Calculated properties

Calculations on Sn2O3 (R-3) with vdW-DF-cx yield a volume of 17 Å³/atom. With GW (G0W0@HSE06), we obtain for Ba4PbO5 (I4) a calculated minimum direct energy gap of 4.045 eV. Calculations on neutral Ge on the Sn site in GeSiCSn (I212121) (supercell size: 32 atoms) with HSE06 hybrid DFT yield a calculated widest DOS gap near the Fermi level E_F of 1.008 eV and a calculated HOMO-LUMO gap of 1.008 eV. Calculations on Sn_i diffusion in corundum Al2O3 (neutral charge state) with r2SCAN meta-GGA (remark: In r2SCAN a form with the displaced host atom further from the guest, or the host further rearranged, lies up to 0.4 eV below the lowest compact form; this method missed its lab check) yield a migration barrier in all three dimensions of 2.19 eV. Calculations on K2Hg3Si2S8 (C2) with r2SCAN+rVV10 yield a formation energy relative to the convex hull of 0.0 meV/atom, a cohesion energy of 3.36 eV/atom, a ρ_calc of 4.41 g/cm3 and a formation enthalpy with spin-orbit coupling of -0.805 eV/atom. Calculations on Y in place of Pt at the interface of PtSi(110) on Si(111) (1.3×10¹⁴ per cm²) with r2SCAN meta-GGA (remark: another sort of site lies lower; a lone dopant may differ; an idealized interface; this method failed its lab check) yield an energy to transfer the dopant from the PtSi interior to the interface of -1.70 eV and a change in n-type Schottky barrier height (doped − undoped) of -0.14 eV. Calculations on Rb2CaBr4 (I4/mmm) with GW (G0W0@r2SCAN) yield a calculated minimum direct energy gap of 6.819 eV. With r2SCAN meta-GGA, we obtain for Ca2YW2O8(AsO4) (I41/a) a phonon contribution to the Helmholtz free energy (T = 50 K) of 72 meV/atom, a phonon contribution to the Helmholtz free energy (T = 100 K) of 70 meV/atom, a phonon contribution to the Helmholtz free energy (T = 200 K) of 61 meV/atom, a phonon contribution to the Helmholtz free energy (T = 298 K) of 45 meV/atom, a phonon contribution to the Helmholtz free energy (T = 600 K) of -41 meV/atom and a phonon contribution to the Helmholtz free energy (T = 1000 K) of -209 meV/atom.